Simulation summary

At the r2SCAN+rVV10 level, Ti3CTe [Cmcm] shows a formation energy of -0.80 eV/atom.